Simulation summary

## tetragonal AgMg₂AlSe₄ (I4̄2m, tetragonal), Cr substituting for Mg (Cr_Mg), in the growth limit that most favours this defect
r²SCAN+rVV10 with HSE06 band edges results
defect formation energy at mid-gap: 1.20 eV

## monoclinic La₈RuZn₂ (C2/m, monoclinic)
r²SCAN results
partial DOS of La 5d states at EF per eV and La atom: 1.10
partial DOS of La 4f states at EF per eV and La atom: 0.12
partial DOS of Ru 4d states at EF per eV and Ru atom: 0.46
partial DOS of Zn 3d states at EF per eV and Zn atom: 0.018

## rhombohedral Pt₃Ni₄ (R3m, rhombohedral), Pd substituting for Ni (Pd_Ni) (site 2 of 4), doped with 6.25% palladium
r²SCAN results
N(E) within ~0.4 eV of EF: 0.826 states/eV per atom
spin polarisation of the electronic states near the Fermi level: -57.89 %
cell spin magnetic moment: 16.34 μ_B
maximum atom-resolved spin moment: 1.089 μ_B

## monoclinic Cu₂CdIn₂Se₅ (Cm, monoclinic), 300 K
r²SCAN+rVV10 results
frequency ω at which the normalized cumulative κL reaches 50%: 26 cm-1
frequency ω at which the normalized cumulative κL reaches 90%: 63 cm-1

## C7H11ClCuN2O (P-1)
HSE results
maximum magnitude of the atomic-sphere moment μ(Cu): 0.69 μ_B

## trigonal Ga₅AlN₃As₃(101̄0) surface (P31m, trigonal), thickness t = 10.7 Å
HSE results
remark: doubtful: it includes the strain energy of another functional's geometry
surface energy γ: -0.3 J/m²

## triclinic W₂Rh₂CoAl₅ (P1, triclinic), P1 configuration
PET-OMat-S (machine-learned potential) results
shear modulus (VRH average): 72.99 GPa
isotropic Young's modulus in the Voigt–Reuss–Hill (VRH) scheme: 191.6 GPa
frequency of the highest optical mode at Γ in the computed cell: 388.7 cm-1
energy relative to the C2/m ordering: -0.119 meV atom⁻¹
Poisson's ratio νH in the Hill approximation: 0.313
longitudinal sound velocity vl (polycrystalline): 5.445 km/s

## ZnSe, Ru migration by the interstitial mechanism, zinc-blende, charge +2
r²SCAN results
remark: The program warned of excitonic_instability at the lowest form or on the highest hop, so an electronic state may not be the lowest; At the highest saddle the closed shell isn't the lowest electronic state; If the spin changes on the way, to 2 unpaired electrons, the barrier in r2SCAN in the smaller cell could be as low as 1.50 eV; If the spin changes on the way, to 4 unpaired electrons, the barrier in r2SCAN could be as low as 1.34 eV; this method missed its lab check
three-dimensional diffusion barrier: 2.13 eV

## monoclinic LiGaTeS (Cc, monoclinic)
HSE results
calculated lowest direct bandgap: 3.04 eV
calculated Eg (with SOC): 2.93 eV
calculated lowest direct energy gap with spin–orbit effects: 2.93 eV

## Y11Nb3O24 (P1)
r²SCAN results
remark: signs depend on the cell's orientation
electro-optic tensor element r61: 0.58 pm/V
electro-optic tensor element r21: -0.54 pm/V
electro-optic tensor element r51: -0.49 pm/V
electro-optic tensor element r62: -0.43 pm/V
electro-optic tensor element r23: -0.17 pm/V
electro-optic tensor element r53: 0.11 pm/V

## MnAl2TiO6 (R3)
r²SCAN+U results
3d-projected electron count per Mn site in the occupied bands: 5.2
centroid of the occupied Mn 3d PDOS (E_VBM = 0): -2.19 eV
3p-projected electron count per Al site in the occupied bands: 0.7
centroid of the occupied Al 3p PDOS (E_VBM = 0): -5.37 eV
3d-projected electron count per Ti site in the occupied bands: 1.9
centroid of the occupied Ti 3d PDOS (E_VBM = 0): -4.44 eV

## tetragonal Sc₂RuRh (P4/mmm, tetragonal)
r²SCAN results
width of the hyperbolic frequency range: 0.00 eV
absorptive part ε2 of the interband dielectric function averaged from 800 to 2500 nm: 24

## tetragonal Zn₃P₂S₈ (P4̄n2, tetragonal), Li substituting for Zn (Li_Zn), 2a site at (0, 0, 0)
r²SCAN with HSE06 band edges results
remark: further charges may be stable
no. of unpaired electrons for defect charge 0: 1
no. of unpaired electrons for defect charge -1: 0.00

## monoclinic CoNi₃Ag₂ (P2/m, monoclinic), using the CoNi₃Cu₂ cell parameters
r²SCAN results
average nearest-neighbor distance: 2.384 Å
⟨dNN⟩ (Ag site, 12-fold coordination): 2.514 Å

## tetragonal TaPt₆Zn (P4/mmm, tetragonal)
r²SCAN results
magnitude of CQ(Zn): 3.14 MHz
Zn NQR frequency ν_NQR (highest line): 0.943 MHz

## monoclinic Nb₂NiTe₂Se₄ (C2/m, monoclinic)
r²SCAN+rVV10 results
occupied Te 5p band center relative to the Fermi level: -3.00 eV
4p-projected electron count per Se site in the occupied bands: 4.3
occupied Se 4p band center relative to the Fermi level: -3.21 eV

## tetragonal Mg₂RuO₄ (P4₁22, tetragonal), u: 4.8, double counting: following, bands: r2scan, kelvin: 600
r²SCAN+DMFT at 600 K with U = 4.8 eV results
spectral weight on magnetic ions normalised to the total at the poorer edge of the DMFT energy gap, assigned 0 if there is no gap or a broad band sets it: 76 %

## orthorhombic TlInSiS₄ (Pnma, orthorhombic)
r²SCAN+rVV10 results
c-axis electron effective mass: 0.58 m₀
b-axis electron effective mass: 0.97 m₀
electron effective mass along the a axis: 2.3 m₀

## YCoGa (C2/m)
r²SCAN + spin-orbit coupling results
m_orb(Co) for M ∥ b: 0.058 μ_B

## RhAu2Zn3 (P4/mmm)
r²SCAN+rVV10 results
ΔEf: -0.3 eV/atom

## tetragonal V₅CrFe₂ (I4/mmm, tetragonal)
r²SCAN results
ΔEf: -0.1 eV/atom

## cubic La₃BiO (Pm3̄m, cubic)
r²SCAN+rVV10 results
bulk modulus K: 77 GPa

## orthorhombic Ti₂W₃O₁₂ (Pbcn, orthorhombic), using the In₂W₃O₁₂ cell parameters
r²SCAN results
average nearest-neighbor distance: 1.811 Å
⟨dNN⟩ (Ti site, 6-fold coordination): 2.063 Å

## rhombohedral Bi₂S₂Se (R3m, rhombohedral)
HSE06+D3(BJ) results
electron band mass: 0.19 m₀